With DFT (r2SCAN), we obtain for Zn₃Ir₂Ba (No. 63) a convex hull distance ΔE_hull of 8 meV atom⁻¹, a cohesive energy of 3.80 eV/atom, a density of states at the Fermi level of 0.55 per eV per atom, a band-structure Sommerfeld coefficient γ_band of 7.74 mJ/(mol K²), a density of 10.23 g cm⁻³ and a formation energy with SOC of -0.351 eV/atom.